First-principles data

Q: What does r2SCAN give for BiCdO₂Br [Cmcm, no. 63]?
A: The net magnetic moment is 0.00 μB/formula unit.

Task: estimate the vdW-DF-C09 result for K₂MnCl₄Br₂ [I4/mmm, no. 139] (remark: another spin order may be lower).
Answer: net magnetic moment 3.00 μB/formula unit